Calculated properties

Compound	Symmetry	System	Theory	Remark	Result
orthorhombic Ta3Sr2Ba2NaO12	Fmmm	-	B3PW91	doubtful: it includes the strain energy of another functional's geometry	energy of mixing from NaBa4Ta3O12 and NaSr4Ta3O12 in the Im-3m structure 1.950 meV/atom
C12H12CdI2N2	C2/c	-	r2SCAN+rVV10 shifted to the HSE06 gap	-	refractive index at 589 nm (at 41° from c) 2.00; refractive index at 589 nm (along b) 2.07; refractive index at 589 nm (at 49° from a) 2.08
cubic GaPtGe	F-43m	(1 1 1) surface	r2SCAN	-	surface energy 0.9 J/m2
amorphous Sn8Ge41As20Te31 (at.%)	-	-	r2SCAN+rVV10	a learned potential made the glass	density 5.49 g/cm³